Within r2SCAN+rVV10, TaNb2VTe8 (R3m) is found to have a nearest-neighbour bond length d(V–Te) of 2.72 Å, a nearest-neighbour bond length d(Nb–Te) of 2.80 Å and a nearest-neighbour bond length d(Ta–Te) of 2.80 Å.
C32H36Cl2N4O4Ru (P-1) was studied in r2SCAN+rVV10, where its nearest-neighbour bond length d(H–O) equals 0.98 Å, its nearest-neighbour bond length d(H–C) equals 1.08 Å, its nearest-neighbour bond length d(C–O) equals 1.22 Å, its nearest-neighbour bond length d(N–C) equals 1.30 Å, its C–C nearest-neighbor distance equals 1.38 Å and its nearest-neighbour bond length d(N–Ru) equals 2.07 Å.
La2Ti2O7 (Cmc21) was studied in DFT-r2SCAN, where its nearest-neighbour bond length d(Ti–O) equals 1.78 Å and its nearest-neighbour bond length d(La–O) equals 2.42 Å.
As2 Cu1 Fe2 H2 O10 (P-1) was studied in r2SCAN+U, where its nearest-neighbour bond length d(H–O) equals 0.97 Å, its nearest-neighbour bond length d(As–O) equals 1.67 Å, its nearest-neighbour bond length d(Fe–O) equals 1.91 Å and its nearest-neighbour bond length d(Cu–O) equals 1.94 Å.